Rb2Pd2US4 (space group C2/m) was studied in r²SCAN, where its abs(m_spin) on U (SOC) equals 1.22 μB. SrGa2O(BO3)2 (space group R-3c) was studied in r²SCAN, where its ρ equals 3.41 g/cc, its E_compound − E_competing phases equals 45 meV/atom and its E_coh equals 5.84 eV/atom. Within r²SCAN, Pd2AgSe (space group Cmcm) is found to have an interband contribution to ε_2 at 0.5 eV of 66, an interband contribution to ε_2 at 0.75 eV of 46, an interband contribution to ε_2 at 1 eV of 36, an interband contribution to ε_2 at 1.25 eV of 23, an interband contribution to ε_2 at 1.5 eV of 16 and an interband contribution to ε_2 at 2 eV of 14. Ca2PaIr2 (space group C2/c) was studied in r²SCAN, where its plasma frequency ω_p equals 1.93 eV, its Fermi velocity v_F (rms) equals 2.82 ×10⁵ m/s, its ρλ equals 39.7 ×10⁻¹⁶ Ω m², its lowest Drude plasma frequency equals 1.62 eV, its plasma frequency along the direction where it is highest equals 2.37 eV and its ρλ product along the best axis equals 28.0 ×10⁻¹⁶ Ω m². Within DD-r²SCANH with spin-orbit coupling, GaSe2 (space group P-1) is found to have a calculated energy gap of 1.62 eV. Within r²SCAN, Tl2Mn2TiS6 (space group C2/m) is found to have a principal EFG component V_zz at the Ti site of -0.58 ×10²¹ V/m², an asymmetry parameter η of the Ti EFG tensor of 0.41, an absolute value of the nuclear quadrupole coupling constant of titanium of 3.46 MHz and a position of the highest-frequency peak in the titanium NQR spectrum of 0.729 MHz. La3Ag4Sn2Ge2 (space group Immm) was studied in r²SCAN, where its interband contribution to ε_2 at 0.5 eV equals 27, its interband contribution to ε_2 at 0.75 eV equals 15, its interband contribution to ε_2 at 1 eV equals 16, its interband contribution to ε_2 at 1.25 eV equals 19, its interband contribution to ε_2 at 1.5 eV equals 23 and its interband contribution to ε_2 at 2 eV equals 19. Within r²SCAN+rVV10, Sc2Se3 (space group R-3m) is found to have an E_above_hull of 84 meV/atom, an E_coh of 5.20 eV/atom and a ρ of 4.25 g/cc. Experiment gives Sc2Se3 (Fddd) a cohesive energy of 4.91 eV per atom (heats of formation). Experiment gives Sc2Se3 (Sc2S3 type, orthorhombic, Fddd) a density of 4.55 g/cm³ (298 K). Within r²SCAN+rVV10, Pb3ZrO5 (space group Pmma) is found to have a net magnetic moment μ of 0.00 μ_B/atom. Within r²SCAN+rVV10 shifted to the HSE06 gap, C6H14Mn2N2O10P2 (space group P21/c) is found to have a refractive index (589 nm, 36° from c) of 1.62, a refractive index at 589 nm for light polarized along b of 1.62 and a refractive index at 589 nm for light polarized at 27° to a of 1.70. Within GGA-PBEsol, Nb4Co3Ir (space group I4/mmm) is found to have a D(E) averaged from about 0.4 eV below to about 0.4 eV above E_F of 1.044 states/eV per atom, a Voigt–Reuss–Hill shear modulus of 71.75 GPa, an E_Hill of 195.6 GPa, a maximum zone-centre phonon frequency ω_max of the modelled cell of 277.6 cm⁻¹, an excess enthalpy over a mechanical mixture of P4/mmm NbIr and P4/mmm NbCo of 18.61 meV/atom and a Poisson's ratio ν_H in the Hill approximation of 0.363. Within r²SCAN, MgSiAs2 (space group Pna21) is found to have a ρ of 3.572 g/cc, a mean NN distance of 2.410 Å, an a of 6.851 Å, a b of 8.306 Å, a c-axis lattice parameter of 6.608 Å and a mean bond length between the As site and its 2 nearest neighbours of 2.360 Å.